First-principles data

Calculations on Nb₃Si₂ (P4/mbm) (at a pressure of 5 GPa) with PBEsol yield a calculated VBM–CBM gap of 0.00 eV. Calculations on Li₃Cr₂VO₆ (C2/m) with r2SCAN+U yield a magnetic moment of 0.00 μB/atom. Calculations on SrMg₂AuSi (I4mm) with r2SCAN yield a ρλ figure of merit along the worst transport axis of 21.5 ×10⁻¹⁶ Ω m². With r2SCAN+rVV10, we obtain for AgPbSeBr (P4/nmm) a density of 5.248 g/cm³, a ⟨dNN⟩ of 2.722 Å, a unit cell dimension a of 4.760 Å, a c-axis lattice parameter of 13.23 Å and an average distance from the Se site to its 4 nearest neighbors of 2.851 Å. With r2SCAN, we obtain for Co₃Ni (Pmma) a density of 9.22 g/cm³, a signed distance to the hull of all other phases (positive above) of 18 meV per atom, a cohesive energy Ec of 4.71 eV/atom and a density of states at the Fermi level of 0.61 per eV per atom. With r2SCAN+U, we obtain for Sr3NiScO6 (C2/c) a Sc quadrupolar coupling constant CQ (absolute value) of 33.3 MHz and a frequency of the uppermost Sc NQR line of 7.09 MHz. With HSE06 + spin-orbit coupling, we obtain for n-type conduction in Li₂MgBr₄ (Cmmm) a maximum S²σ/τ at 300 K of 2.3 ×10¹⁰ W/(m K² s), a maximum S²σ/τ at 600 K of 6.4 ×10¹⁰ W/(m K² s) and a maximum S²σ/τ at 900 K of 12 ×10¹⁰ W/(m K² s). Calculations on Y₂Ge₃ (Immm) with r2SCAN yield a ΔHf of -0.80 eV/atom. Calculations on ScIn4 (P21/m) (on the lattice of YIn4) with PBEsol yield a D(E) averaged from about 0.2 eV below to about 0.2 eV above EF of 0.526 states/eV per atom. Calculations on Sc₂MgPt (P4/mmm) with r2SCAN yield a D(EF) with spin-orbit interaction of 0.56 per eV per atom and a cohesive energy with SOC of 4.42 eV/atom. With HSE06, we obtain for Tl₂IrBr₂F₄ (C2/m) a calculated VBM–CBM gap of 1.55 eV. With r2SCAN, we obtain for Zn₂VN₃ (Cmc2₁) a root-mean-square displacement of Zn along one axis at 0 K of 0.042 Å, a root-mean-square displacement of V along one axis at 0 K of 0.036 Å and a root-mean-square displacement of N along one axis at 0 K of 0.053 Å. Calculations on RbKTeO₄ (Ama2) with r2SCAN yield an average volume per atom of 20.9 Å^3/atom. With r2SCAN, we obtain for Y₆Co₂Pd (Immm) a magnetic Curie temperature of 215 K and a mean-field estimate of the ordering temperature of 527 K. Calculations on Ca₂CoO₄ (Immm) with HSE06 yield a calculated VBM–CBM gap of 0.73 eV. Calculations on KLiO (Cmce) (+2.25% shear strain between [100] and [010]) with N12 yield an average ε∞ of 2.964 and a long-wavelength index of refraction (isotropic average) of 1.722. With r2SCAN, we obtain for LiSiAsO₅ (P-1) a magnetic moment of 0.00 μB/atom. Calculations on CsAgAlF₆ (Pnma) with r2SCAN yield a ΔHf of -2.89 eV/atom. With MACE-MPA-0 (machine-learned potential), we obtain for SrScAlSe₄ (P4/nbm) (remark: without LO-TO splitting) a highest-frequency Γ mode without LO–TO splitting of 378 cm-1. Calculations on n-type conduction in Rh(SO₄)F (P-1) with r2SCAN + spin-orbit coupling yield a maximum S²σ/τ at 300 K of 20 ×10¹⁰ W/(m K² s), a maximum S²σ/τ at 600 K of 37 ×10¹⁰ W/(m K² s) and a maximum S²σ/τ at 900 K of 46 ×10¹⁰ W/(m K² s). With r2SCAN, we obtain for MoO3 (P-1) an electron effective mass along a direction 6° from [100] of 0.47 m₀, a conduction-band effective mass 6° off the ac-plane normal of 0.67 m₀ and an effective mass of electrons along the crystallographic c axis of 28 m₀. With r2SCAN, we obtain for Tb3Zn11 (Immm) an incompressibility of 85 GPa. Calculations on HoCr₂Si₂ (I4/mmm) with r2SCAN yield a dν/dP of the highest-wavenumber mode of 6.3 cm-1/GPa, a Grüneisen constant of the highest-frequency vibration of 1.57, a γ_min for phonon modes with ω ≥ 50 cm-1 of 1.2 and a K of 103 GPa. With r2SCAN, we obtain for CaCoIr (Imma) a magnetic moment of 0.00 μB/atom.